{"formula": "non-crystalline Si16.8Y13.6Al4La2.2O63.4", "xc": "r2SCAN", "remark": "a learned potential made the glass", "formation energy [eV/atom]": -3.328}
{"formula": "ordered SnTe0.5Se1.5", "sg": "Pmn2_1, no. 31", "xc": "r2SCAN+rVV10", "spectral reflectance R(λ) at 450 nm [%]": 32, "spectral reflectance R(λ) at 550 nm [%]": 37, "spectral reflectance R(λ) at 633 nm [%]": 39, "spectral reflectance R(λ) at 650 nm [%]": 39}
{"formula": "LaNi4Pd", "sg": "Cmmm, no. 65", "xc": "r2SCAN", "ω_p [eV]": 3.91, "Fermi velocity v_F (rms) [×10⁵ m/s]": 3.36, "product of resistivity and mean free path [×10⁻¹⁶ Ω m²]": 12.7, "minimum plasma frequency [eV]": 3.36, "max. plasma freq. [eV]": 4.35, "resistivity scaling figure of merit ρλ for the best axis [×10⁻¹⁶ Ω m²]": 10.4}
{"formula": "Cd2NiF6", "sg": "P4_2/mnm, no. 136", "xc": "r2SCAN+U", "energy above the ground-state hull [meV/atom]": 41, "theoretical density [g/cm³]": 5.32}